VCrFeO$_7$ (Pm) by DFT-PBE → atomic volume 29.5 A^3/atom
InScN$_2$ (P4/mmm), at 12 GPa by DFT-PBEsol (remark: without LO-TO splitting) → maximum zone-center phonon frequency (no LO-TO splitting) 555 cm^-1